Calculated properties

r2SCAN+rVV10 predicts that monoclinic InZn8LiSe7S3 [P2/m] has a volume of the conventional unit cell of 887.6 Å³ and a number of formula units Z of 2.